## Rb$_3$Tl$_4$Cl$_8$ (C2/m)
r²SCAN+rVV10 shifted to the HSE06 gap results
refractive index along the c axis at 589 nm: 1.78
RI (589 nm, ⊥ bc plane): 1.89
n$_b$(589 nm): 1.89

## GdInPo$_2$ (R-3m)
r²SCAN+rVV10 shifted to the HSE06 gap results
ordinary-ray index of refraction at a wavelength of 589 nm: 4.63
refractive index along the c axis at 589 nm: 4.68

## CuSiF$_6$ (P-1)
r²SCAN shifted to the HSE06 gap results
refractive index for 589 nm light polarised at an angle of 58° to the b-axis: 1.40
refractive index for 589 nm light polarised at an angle of 37° to the b-axis: 1.44
589 nm refractive index along an indicatrix axis inclined at 43° to a: 1.45

## Sr2Ca3Sb4 (P21/c)
r²SCAN+rVV10 shifted to the HSE06 gap results
589 nm refractive index along an indicatrix axis inclined at 52° to a: 3.66
n$_b$(589 nm): 4.02
n(589 nm) at 29° from c: 4.37

## CaYCuSeS2 (Cmcm)
r²SCAN shifted to the HSE06 gap results
RI at 589 nm (along a): 2.68
n$_b$(589 nm): 2.61
refractive index along the c axis at 589 nm: 2.68

## C$_8$H$_{18}$N$_4$O$_4$ (P2$_1$/c)
r²SCAN+rVV10 shifted to the HSE06 gap results
n(589 nm) at 6° from c: 1.54
refractive index (589 nm, nearly ⊥ bc plane): 1.64
n$_b$(589 nm): 1.78

## RbMgHF2 (P4/mmm)
r²SCAN shifted to the HSE06 gap results
ordinary-ray index of refraction at a wavelength of 589 nm: 1.55
refractive index along the c axis at 589 nm: 1.58

## C$_{12}$H$_{12}$GdNaO$_{12}$ (C222$_1$)
r²SCAN+rVV10 shifted to the HSE06 gap results
RI at 589 nm (along a): 1.73
n$_b$(589 nm): 1.83
refractive index along the c axis at 589 nm: 1.59

## NiFe$_2$V$_3$(PO$_4$)$_6$ (P1)
r²SCAN+U shifted to the HSE06 gap results
refractive index for 589 nm light polarised at an angle of 43° to the b-axis: 2.08
n(589 nm) at 24° from c: 2.12
589 nm refractive index along an indicatrix axis inclined at 14° to a: 2.14

## C17H12FN3OS2 (P-1)
r²SCAN+rVV10 shifted to the HSE06 gap results
refractive index for 589 nm light polarised at an angle of 43° to the b-axis: 1.73
589 nm refractive index along an indicatrix axis inclined at 33° to a: 2.03
n(589 nm) at 45° from c: 2.07

## K$_2$LaAcTe$_4$ (P2/m)
r²SCAN shifted to the HSE06 gap with spin–orbit coupling results
RI (λ = 589 nm, ⊥ ab plane): 2.52
n$_b$(589 nm): 2.76
RI at 589 nm (along a): 2.76

## CoPO$_4$ (C222$_1$)
r²SCAN+U shifted to the HSE06 gap results
RI at 589 nm (along a): 1.91
n$_b$(589 nm): 1.91
refractive index along the c axis at 589 nm: 1.93